Computed values

compound  space group  theory  Hill-averaged Poisson ratio  longitudinal sound velocity v$_{l}$ (polycrystalline) [km s⁻¹]  isotropic aggregate V$_{S}$ [km s⁻¹]  elastic Debye temperature θ$_{D}$ [K]  measured
cubic GaRhFeZr  F$\bar{4}$3m, no. 216  HSE  0.248  6.189  3.581  485.1  -
cubic TaKO$_{3}$  Pm$\bar{3}$m, no. 221  GGA-PBEsol  0.239  7.323  4.289  606.8  Poisson's ratio 0.27, Debye temperature 311 K (single crystal)
cubic AlCuCoNb  F$\bar{4}$3m, no. 216  r²SCAN  0.360  6.007  2.809  397.6  -